Q: What does DFT (r2SCAN) give for La3CS2 (Fddd)?
A: The elastic constant C11 is 151 GPa, the elastic constant C12 is 37.3 GPa, the elastic constant C13 is 75.2 GPa, the elastic constant C22 is 187 GPa, the elastic constant C23 is 36.0 GPa and the elastic constant C33 is 150 GPa.

Task: estimate the DFT (r2SCAN) result for Au5SiSb (No. 123).
Answer: unscreened free-carrier plasma energy ħω_p 5.47 eV, smallest principal Drude plasma energy ħω_p 3.80 eV, energy of the lowest-lying plasmon 12.58 eV, quasi-static Q_LSPR (−ε1/ε2) at 633 nm 0.23, opaque-surface solar absorptance α_sol 33 % and daylight transmission at 10 nm thickness 15 %